Computed values

* NaLi2LaP2 (P-3m1): HSE06 theoretical band gap 1.2 eV